Computed values

CrRh4ZnGa2 in P4/mmm | r²SCAN | 4s orbital population per Ga atom (occupied states) 1.2 | gallium 4s band centre (filled states only, Fermi level at zero) -7.54 eV | 4p orbital population per Ga atom (occupied states) 2.3 | gallium 4p band centre (filled states only, Fermi level at zero) -4.14 eV
Mn3(AsO4)2 (manganese orthoarsenate) in P21/c | r²SCAN+U | 2p orbital population per O atom (occupied states) 5.1 | occupied O 2p band center relative to the valence band maximum -3.90 eV
BaCaGa2Si2 in P63/mmc | r²SCAN | 5p orbital population per Ba atom (occupied states) 6.0 | barium 5p band centre (filled states only, Fermi level at zero) -13.88 eV | 4s orbital population per Ga atom (occupied states) 1.1 | gallium 4s band centre (filled states only, Fermi level at zero) -7.49 eV | 4p orbital population per Ga atom (occupied states) 2.6 | gallium 4p band centre (filled states only, Fermi level at zero) -3.38 eV
TlAgUSe4 in P-1 | r²SCAN+rVV10 | 6s orbital population per Tl atom (occupied states) 1.9 | thallium 6s band centre (filled states only, Fermi level at zero) -4.69 eV | 6p orbital population per Tl atom (occupied states) 1.0 | 4d orbital population per Ag atom (occupied states) 9.7 | silver 4d band centre (filled states only, Fermi level at zero) -4.31 eV | 6d orbital population per U atom (occupied states) 2.5
LaNiO3 in Pnma | r²SCAN+U | 5d orbital population per La atom (occupied states) 1.1 | lanthanum 5d band centre (filled states only, Fermi level at zero) -3.21 eV | 4f orbital population per La atom (occupied states) 0.2 | lanthanum 4f band centre (filled states only, Fermi level at zero) -2.32 eV | 3d orbital population per Ni atom (occupied states) 8.0 | nickel 3d band centre (filled states only, Fermi level at zero) -3.81 eV
Sr3Ag2Fe2O5Se2 in I4/mmm | r²SCAN | 4p orbital population per Se atom (occupied states) 5.1 | occupied Se 4p band center relative to the valence band maximum -2.31 eV
CaAu2P in Cm | r²SCAN | 5d orbital population per Au atom (occupied states) 9.6 | gold 5d band centre (filled states only, Fermi level at zero) -5.06 eV | 3p orbital population per P atom (occupied states) 4.2 | phosphorus 3p band centre (filled states only, Fermi level at zero) -4.45 eV
SrMg11Al in C2/m | r²SCAN | 3p orbital population per Al atom (occupied states) 3.7 | aluminum 3p band centre (filled states only, Fermi level at zero) -2.44 eV
TmHg3 in P63/mmc | r²SCAN | 5d orbital population per Tm atom (occupied states) 2.7 | thulium 5d band centre (filled states only, Fermi level at zero) -2.61 eV | 5d orbital population per Hg atom (occupied states) 9.9 | mercury 5d band centre (filled states only, Fermi level at zero) -7.81 eV
Pt6Cu5In in P2/m | r²SCAN | 5d orbital population per Pt atom (occupied states) 9.1 | platinum 5d band centre (filled states only, Fermi level at zero) -3.00 eV | 3d orbital population per Cu atom (occupied states) 9.7 | copper 3d band centre (filled states only, Fermi level at zero) -2.30 eV | 5s orbital population per In atom (occupied states) 1.1 | indium 5s band centre (filled states only, Fermi level at zero) -6.91 eV
BiAuTe2 in R-3m | r²SCAN+rVV10 | 6s orbital population per Bi atom (occupied states) 2.0 | occupied Bi 6s band center relative to the valence band maximum -10.49 eV | 6p orbital population per Bi atom (occupied states) 2.5 | 5d orbital population per Au atom (occupied states) 9.8 | occupied Au 5d band center relative to the valence band maximum -2.81 eV | 5s orbital population per Te atom (occupied states) 1.8
RbCdMnBr5 in C2/c | r²SCAN+U+rVV10 | 4p orbital population per Rb atom (occupied states) 6.0 | occupied Rb 4p band center relative to the valence band maximum -9.12 eV | 4d orbital population per Cd atom (occupied states) 10 | occupied Cd 4d band center relative to the valence band maximum -7.19 eV | 3d orbital population per Mn atom (occupied states) 5.2 | occupied Mn 3d band center relative to the valence band maximum -2.78 eV
ZrTi2Pd4Sb4 in Pm | r²SCAN | 5s orbital population per Sb atom (occupied states) 1.6 | antimony 5s band centre (filled states only, Fermi level at zero) -10.16 eV | 5p orbital population per Sb atom (occupied states) 3.6 | antimony 5p band centre (filled states only, Fermi level at zero) -3.61 eV
Ba2Ir3As4 in Fmmm | r²SCAN | 5p orbital population per Ba atom (occupied states) 6.0 | barium 5p band centre (filled states only, Fermi level at zero) -14.19 eV | 5d orbital population per Ir atom (occupied states) 8.0 | iridium 5d band centre (filled states only, Fermi level at zero) -3.53 eV | 4s orbital population per As atom (occupied states) 1.8 | arsenic 4s band centre (filled states only, Fermi level at zero) -11.49 eV
Mo2Ni3Si Laves phase | r²SCAN | 4d orbital population per Mo atom (occupied states) 5.3 | molybdenum 4d band centre (filled states only, Fermi level at zero) -2.46 eV | 3d orbital population per Ni atom (occupied states) 8.7 | nickel 3d band centre (filled states only, Fermi level at zero) -2.53 eV | 3p orbital population per Si atom (occupied states) 3.1 | silicon 3p band centre (filled states only, Fermi level at zero) -4.60 eV
KMgAuTe2 in Cmme | r²SCAN+rVV10 | 5p orbital population per Te atom (occupied states) 5.0 | occupied Te 5p band center relative to the valence band maximum -1.81 eV
Ca2Au2Sn in Immm | r²SCAN | 5d orbital population per Au atom (occupied states) 9.8 | gold 5d band centre (filled states only, Fermi level at zero) -4.92 eV | 5s orbital population per Sn atom (occupied states) 1.7 | tin 5s band centre (filled states only, Fermi level at zero) -7.33 eV | 5p orbital population per Sn atom (occupied states) 3.8 | tin 5p band centre (filled states only, Fermi level at zero) -2.34 eV
SrAgZnGe2 in I-4m2 | r²SCAN | 4p orbital population per Ge atom (occupied states) 3.6 | germanium 4p band centre (filled states only, Fermi level at zero) -2.89 eV
C11H15AgCl2N2O6S in P21 | r²SCAN+rVV10 | 4d orbital population per Ag atom (occupied states) 9.9 | occupied Ag 4d band center relative to the valence band maximum -1.93 eV | 2p orbital population per C atom (occupied states) 2.7 | occupied C 2p band center relative to the valence band maximum -5.56 eV | 2p orbital population per O atom (occupied states) 4.9 | occupied O 2p band center relative to the valence band maximum -4.43 eV
NiPd2Ge4 in R-3m | r²SCAN | 3d orbital population per Ni atom (occupied states) 8.9 | nickel 3d band centre (filled states only, Fermi level at zero) -2.36 eV | 4d orbital population per Pd atom (occupied states) 9.2 | palladium 4d band centre (filled states only, Fermi level at zero) -3.98 eV | 4s orbital population per Ge atom (occupied states) 1.5 | germanium 4s band centre (filled states only, Fermi level at zero) -8.73 eV
Al10Si2O19 in Cmc21 | r²SCAN | 3p orbital population per Al atom (occupied states) 0.7 | occupied Al 3p band center relative to the valence band maximum -4.47 eV | 3p orbital population per Si atom (occupied states) 0.9 | occupied Si 3p band center relative to the valence band maximum -6.16 eV | 2p orbital population per O atom (occupied states) 5.2 | occupied O 2p band center relative to the valence band maximum -3.68 eV
Ba2PdPt3Ge4 in P-4m2 | r²SCAN | 4s orbital population per Ge atom (occupied states) 1.6 | germanium 4s band centre (filled states only, Fermi level at zero) -8.62 eV | 4p orbital population per Ge atom (occupied states) 3.0 | germanium 4p band centre (filled states only, Fermi level at zero) -3.26 eV
Ag2WTe4O12 in C2/c | r²SCAN | 4d orbital population per Ag atom (occupied states) 9.9 | occupied Ag 4d band center relative to the valence band maximum -1.12 eV | 5d orbital population per W atom (occupied states) 3.1 | occupied W 5d band center relative to the valence band maximum -4.87 eV | 5s orbital population per Te atom (occupied states) 1.4 | occupied Te 5s band center relative to the valence band maximum -8.53 eV
Cs2LiSbCl6 in Fm-3m | r²SCAN+rVV10 | 5p orbital population per Cs atom (occupied states) 6.0 | occupied Cs 5p band center relative to the valence band maximum -6.94 eV | 5s orbital population per Sb atom (occupied states) 2.0 | occupied Sb 5s band center relative to the valence band maximum -7.08 eV | 5p orbital population per Sb atom (occupied states) 1.9 | 3p orbital population per Cl atom (occupied states) 5.6